Computed values

r²SCAN+rVV10 gives trigonal BiRh2Te3 in P-3m1, No. 164 an energy above hull of 61 meV/atom, a cohesive energy of 4.01 eV/atom, a states at Fermi level of 0.19 per eV per atom, an unenhanced Sommerfeld coefficient of 2.70 mJ/(mol K²), a density of 9.02 g/cm³ and a formation energy with spin-orbit coupling of -0.382 eV/atom.

r2SCAN gives hexagonal Sc3Zr3CuTe2 in P-62m, No. 189 an energy above hull of 27 meV/atom, a cohesive energy of 4.81 eV/atom, a states at Fermi level of 0.92 per eV per atom, an unenhanced Sommerfeld coefficient of 19.44 mJ/(mol K²), a density of 6.10 g/cm³ and a formation energy with spin-orbit coupling of -0.625 eV/atom.

r²SCAN+rVV10 predicts that hexagonal WMoSe3S in P-6m2, No. 187 has an isochoric heat capacity (50 K) of 27.0 J/(mol K), an isochoric heat capacity (100 K) of 73.2 J/(mol K), an isochoric heat capacity (200 K) of 120.0 J/(mol K), an isochoric heat capacity (298 K) of 134.4 J/(mol K), an isochoric heat capacity (600 K) of 145.8 J/(mol K) and an isochoric heat capacity (1000 K) of 148.2 J/(mol K).

PBEsol+DMFT predicts that NbWPtAl3 in R3m has an electronic heat capacity coefficient γ of 1.440 mJ/(mol K²).